{"formula": "LiTa2O4(AsO4)", "sg": "P1", "xc": "r²SCAN", "total magnetic moment [μB per formula unit]": 0.00}
{"formula": "AuAlS2", "sg": "I-42d", "xc": "r²SCAN", "total magnetic moment [μB per formula unit]": 0.00}
{"formula": "cubic LuIrZnSn", "sg": "F-43m", "xc": "r²SCAN", "total magnetic moment [μB per formula unit]": 0.00}
{"formula": "orthorhombic HfSnO4", "sg": "Pmmm", "xc": "r²SCAN", "total magnetic moment [μB per formula unit]": 0.00}
{"formula": "cubic Ba2FeUO6", "sg": "Fm-3m", "xc": "r2SCAN+U", "total magnetic moment [μB per formula unit]": 6.0}
{"formula": "tetragonal Zr2NiSi4SbTe", "sg": "P4/nmm", "xc": "r²SCAN", "total magnetic moment [μB per formula unit]": 0.00}
{"formula": "tetragonal Li2CaF4", "sg": "I4/mmm", "xc": "r²SCAN", "total magnetic moment [μB per formula unit]": 0.00}
{"formula": "monoclinic Ba4InIr3O12", "sg": "C2/m", "xc": "r²SCAN", "total magnetic moment [μB per formula unit]": 0.00}
{"formula": "monoclinic Pt8AsS15", "sg": "P2/m", "xc": "r²SCAN", "total magnetic moment [μB per formula unit]": 0.00}
{"formula": "ZrNi2Ga2", "sg": "P4/nmm", "xc": "r²SCAN", "total magnetic moment [μB per formula unit]": 0.17}
{"formula": "tetragonal Cu4Zn2InO8", "sg": "I4/mmm", "xc": "r²SCAN", "total magnetic moment [μB per formula unit]": 0.00}
{"formula": "monoclinic Sr2Ge3O8", "sg": "P21/c", "xc": "r2SCAN0", "total magnetic moment [μB per formula unit]": 0.00}
{"formula": "CrI2", "sg": "Pnnm", "xc": "r2SCAN+U+rVV10", "total magnetic moment [μB per formula unit]": 4.00}
{"formula": "tetragonal Th4Rh4PbSn", "sg": "P4/m", "xc": "r²SCAN", "total magnetic moment [μB per formula unit]": 0.00}
{"formula": "monoclinic Na3TaO4", "sg": "C2/c", "xc": "r2SCAN+rVV10", "total magnetic moment [μB per formula unit]": 0.00}
{"formula": "orthorhombic Sr2Ir2Ge", "sg": "Immm", "xc": "r²SCAN", "total magnetic moment [μB per formula unit]": 0.00}
{"formula": "perovskite YTiO3", "sg": "Pnma", "xc": "r2SCAN+U", "total magnetic moment [μB per formula unit]": 1.0}
{"formula": "Ho2Cr2C3", "sg": "C2/m", "xc": "PBE", "remark": "4f moments left out", "total magnetic moment [μB per formula unit]": 0.00}
{"formula": "triclinic Eu6FeCoC8", "sg": "P-1", "xc": "r²SCAN", "remark": "another spin order may be lower", "total magnetic moment [μB per formula unit]": 43.19}
{"formula": "rhombohedral TiVO3", "sg": "R-3", "xc": "r2SCAN+U", "total magnetic moment [μB per formula unit]": 0.00}
{"formula": "rhombohedral Al2GeSe4", "sg": "R-3m", "xc": "r2SCAN+rVV10", "total magnetic moment [μB per formula unit]": 0.00}
{"formula": "HfTi3N5", "sg": "C2/m", "xc": "r²SCAN", "total magnetic moment [μB per formula unit]": 0.00}
{"formula": "L12 Pt3Ni", "xc": "PBE", "remark": "not the ground state; doubtful", "total magnetic moment [μB per formula unit]": 1.35}
{"formula": "orthorhombic TiCl2I", "sg": "Cmcm", "xc": "r2SCAN+D3(BJ)", "remark": "doubtful: the cell's symmetry or starting geometry may have kept it from a lower structure", "total magnetic moment [μB per formula unit]": 0.17}
{"formula": "Fe3IrPt2", "sg": "P4/mmm", "xc": "r²SCAN", "total magnetic moment [μB per formula unit]": 0.00}
{"formula": "cubic Fe2Ni", "sg": "Fd-3m", "xc": "PW91", "remark": "another spin order may be lower", "total magnetic moment [μB per formula unit]": 5.17}
{"formula": "cubic CaCdSn", "sg": "F-43m", "xc": "r²SCAN", "total magnetic moment [μB per formula unit]": 0.00}
{"formula": "tetragonal NaMg4Sn2", "sg": "P42/mnm", "xc": "r²SCAN", "total magnetic moment [μB per formula unit]": 0.00}
{"formula": "hexagonal KH", "sg": "P63/mmc", "xc": "r²SCAN", "total magnetic moment [μB per formula unit]": 0.00}
{"formula": "triclinic MnCo2S4", "sg": "P-1", "xc": "HSE06", "remark": "not the ground state", "total magnetic moment [μB per formula unit]": 0.00}
{"formula": "rhombohedral Na3FeF6", "sg": "R3", "xc": "r2SCAN+U", "remark": "the magnetic order is undecided", "total magnetic moment [μB per formula unit]": 0.00}
{"formula": "cubic Fe5AlS8", "sg": "F-43m", "xc": "r²SCAN", "total magnetic moment [μB per formula unit]": 12.99}